First-principles data

According to r2SCAN meta-GGA, ScPt5P [P4/mmm, No. 123] has a C11 of 316 GPa, a C12 of 213 GPa, a C13 of 151 GPa, a C33 of 366 GPa, a C44 of 60.8 GPa and a C66 of 135 GPa.

At the r2SCAN meta-GGA level, Mn4Pd5Cu [Pmmm] shows a C44 of 99.1 GPa, a C55 of 57.6 GPa and a C66 of 101 GPa.

At the r²SCAN+U level, CrO [Cccm] shows a C44 of 34.4 GPa, a C55 of 17.8 GPa and a C66 of 94.0 GPa.

According to r2SCAN meta-GGA, NaAuSe2 [P21/c, No. 14] has a C44 of 17.1 GPa, a C55 of 20.7 GPa, a C66 of 19.2 GPa, a C15 of -9.0 GPa, a C25 of 3.5 GPa and a C35 of -10.4 GPa.

According to r2SCAN meta-GGA, La3GaSi3 [Imm2] has a C44 of 45.7 GPa, a C55 of 43.8 GPa and a C66 of 72.4 GPa.

According to r2SCAN meta-GGA, YScSi2 [Amm2, No. 38] has a C44 of 61.9 GPa, a C55 of 50.4 GPa and a C66 of 108 GPa.

At the r²SCAN+rVV10 level, Cu2MoS4 [P-42m] shows a C11 of 123 GPa, a C12 of 14.0 GPa, a C13 of 8.7 GPa, a C33 of 28.3 GPa, a C44 of 9.5 GPa and a C66 of 21.2 GPa.

At the r2SCAN meta-GGA level, Ba2BiCu3O6 [P4/mmm, No. 123] shows a C11 of 208 GPa, a C12 of 97.3 GPa, a C13 of 54.6 GPa, a C33 of 121 GPa, a C44 of 26.7 GPa and a C66 of 74.0 GPa.

According to r²SCAN+rVV10, C6H13NO4 [P2/c, No. 13] has a C11 of 14.2 GPa, a C12 of 1.2 GPa, a C13 of 8.5 GPa, a C22 of 87.0 GPa, a C23 of 13.5 GPa and a C33 of 21.8 GPa.

At the r²SCAN+rVV10 level, SrSn2Cl6·5H2O [C2/c, No. 15] shows a C46 of -0.8 GPa.

According to r2SCAN meta-GGA, Pr2SiO4(CN2) [P-1, No. 2] has a C45 of 3.6 GPa, a C46 of 5.5 GPa and a C56 of 9.6 GPa.

At the r2SCAN meta-GGA level, Cu2ZnZrS4 [I-42m, No. 121] shows a C11 of 98.2 GPa, a C12 of 78.0 GPa, a C13 of 68.0 GPa, a C33 of 93.4 GPa, a C44 of 21.3 GPa and a C66 of 30.6 GPa.

At the r2SCAN meta-GGA level, Ta2Mo3 [I4/mmm, No. 139] shows a C11 of 442 GPa, a C12 of 148 GPa, a C13 of 155 GPa, a C33 of 429 GPa, a C44 of 79.1 GPa and a C66 of 79.1 GPa.

According to r2SCAN meta-GGA, Pd6SnSb2 [P-62m, No. 189] has a C11 of 214 GPa, a C12 of 139 GPa, a C13 of 118 GPa, a C33 of 142 GPa and a C44 of 42.8 GPa.

At the r2SCAN meta-GGA level, La3Pd4Al2 [C2/m, No. 12] shows a C11 of 108 GPa, a C12 of 72.0 GPa, a C13 of 66.0 GPa, a C22 of 132 GPa, a C23 of 69.5 GPa and a C33 of 113 GPa.

At the r2SCAN meta-GGA level, SrY2F8 [C2/m, No. 12] shows a C44 of 18.0 GPa, a C55 of 40.3 GPa, a C66 of 6.7 GPa, a C15 of -0.8 GPa, a C25 of -7.0 GPa and a C35 of -15.8 GPa.

At the r²SCAN+rVV10 level, CH8BLiN2O [C2/c, No. 15] shows a C44 of 9.5 GPa, a C55 of 9.3 GPa, a C66 of 5.4 GPa, a C15 of -8.7 GPa, a C25 of -1.5 GPa and a C35 of -4.3 GPa.

At the r2SCAN meta-GGA level, Ba2BiTaO6 [C2/m, No. 12] shows a C46 of -2.7 GPa.

According to r2SCAN meta-GGA, Ca6PN2 [C2/m] has a C46 of 0.2 GPa.

According to r2SCAN meta-GGA, Ba4MgAu3 [Pmm2, No. 25] has a C44 of 8.8 GPa, a C55 of 11.5 GPa and a C66 of 12.7 GPa.

At the r2SCAN meta-GGA level, Ag3Bi7S12 [C2/m] shows a C11 of 55.5 GPa, a C12 of 29.0 GPa, a C13 of 38.6 GPa, a C22 of 85.3 GPa, a C23 of 29.0 GPa and a C33 of 86.2 GPa.

At the r2SCAN meta-GGA level, SrNb2As2 [I4/mmm, No. 139] shows a C11 of 135 GPa, a C12 of 97.1 GPa, a C13 of 48.2 GPa, a C33 of 118 GPa, a C44 of 29.1 GPa and a C66 of 71.1 GPa.

At the r²SCAN+rVV10 level, Ag(C4H4N2)(NO2) [C2/c, No. 15] shows a C44 of 4.0 GPa, a C55 of 13.0 GPa, a C66 of 9.5 GPa, a C15 of 11.4 GPa, a C25 of 9.2 GPa and a C35 of 1.3 GPa.

According to r2SCAN meta-GGA, RbCu3O2 [P-3m1, No. 164] has a C11 of 46.4 GPa, a C12 of 20.9 GPa, a C13 of 10.5 GPa, a C33 of 23.7 GPa, a C44 of 6.5 GPa and a C14 of 3.1 GPa.

At the r²SCAN+U level, MnHPO3 [P21/c] shows a C46 of -3.0 GPa.

According to r²SCAN+rVV10, SrYAuSe3 [P21/m, No. 11] has a C11 of 60.1 GPa, a C12 of 28.9 GPa, a C13 of 48.5 GPa, a C22 of 112 GPa, a C23 of 38.3 GPa and a C33 of 72.5 GPa.

According to r2SCAN meta-GGA, TaNb14Au [P4/mmm] has a C11 of 276 GPa, a C12 of 135 GPa, a C13 of 135 GPa, a C33 of 278 GPa, a C44 of 48.3 GPa and a C66 of 49.7 GPa.

According to r²SCAN+rVV10, Ba7LaRh3 [R3m, No. 160] has a C11 of 31.1 GPa, a C12 of 11.4 GPa, a C13 of 7.0 GPa, a C33 of 17.2 GPa, a C44 of 5.0 GPa and a C14 of 2.5 GPa.

According to r2SCAN meta-GGA, Ni2Ge [P-62m, No. 189] has a C11 of 299 GPa, a C12 of 157 GPa, a C13 of 167 GPa, a C33 of 168 GPa and a C44 of 88.4 GPa.

At the r2SCAN meta-GGA level, La2C2Cl [C2/c, No. 15] shows a C11 of 79.0 GPa, a C12 of 42.7 GPa, a C13 of 31.8 GPa, a C22 of 90.5 GPa, a C23 of 43.1 GPa and a C33 of 116 GPa.

At the r2SCAN meta-GGA level, Ta3AlC [Cmcm, No. 63] shows a C44 of 113 GPa, a C55 of 125 GPa and a C66 of 175 GPa.

At the r²SCAN+rVV10 level, C14H32Gd2O28 [P-1, No. 2] shows a C24 of 0.5 GPa, a C25 of -1.6 GPa, a C26 of -7.0 GPa, a C34 of -1.1 GPa, a C35 of 1.9 GPa and a C36 of -0.6 GPa.